Within r2SCAN meta-GGA, IrNi15Fe4 [P4/mmm, No. 123] is found to have a magnitude of m_s(Fe) with SOC of 3.17 μ_B, a magnitude of m_s(Ni) with SOC of 0.78 μ_B, a magnitude of m_s(Ir) with SOC of 0.69 μ_B and a net μ_spin (SOC) of 23.72 μB per formula unit. Within r2SCAN meta-GGA, SnMnS2 [R-3m, No. 166] is found to have a magnitude of m_s(Mn) with SOC of 3.62 μ_B and a net μ_spin (SOC) of 3.77 μB per formula unit. Within r2SCAN meta-GGA, PdIrCo2 [R-3m, No. 166] is found to have a magnitude of m_s(Co) with SOC of 2.15 μ_B, a magnitude of m_s(Ir) with SOC of 0.54 μ_B, a magnitude of m_s(Pd) with SOC of 0.31 μ_B and a net μ_spin (SOC) of 4.88 μB per formula unit. Within r2SCAN meta-GGA, Ni4TiZr2Sb4 [Pm, No. 6] is found to have a magnitude of m_s(Ti) with SOC of 0.39 μ_B. Within r2SCAN meta-GGA, VPt8Zn2 [C2/m] is found to have a magnitude of m_s(V) with SOC of 1.29 μ_B. Y4NpS5 [I4/mmm] was studied in r2SCAN meta-GGA, where its magnitude of m_s(Np) with SOC equals 3.40 μ_B. Within r2SCAN+U, PuCoPb2O6 [C2/m, No. 12] is found to have a magnitude of m_s(Co) with SOC of 2.56 μ_B, a magnitude of m_s(Pu) with SOC of 1.91 μ_B and a net μ_spin (SOC) of 4.87 μB per formula unit. Within r2SCAN+U, UGdEu2O6 [Fm-3m, No. 225] is found to have a magnitude of m_s(Eu) with SOC of 6.90 μ_B, a magnitude of m_s(Gd) with SOC of 6.78 μ_B, a magnitude of m_s(U) with SOC of 0.80 μ_B and a net μ_spin (SOC) of 19.97 μB per formula unit.